Calculated properties

LiSi2N3 (Cmc21, No. 36) was studied in AMSET (on r2SCAN's bands), where its electron drift mobility in the PV cell equals 157.0 cm2/V·s and its hole mobility in the cell equals 32.3 cm2/V·s.